MACE-MPA-0 (machine-learned potential) predicts that PPdSr [P-6m2] has an elastic modulus C44 of 32.07 GPa, a Poisson's ratio (Hill) of 0.302, a longitudinal sound speed in the polycrystalline material of 4.660 km/s, an aggregate shear-wave velocity VS of 2.481 km/s and a θD from the mean sound velocity of 293.7 K.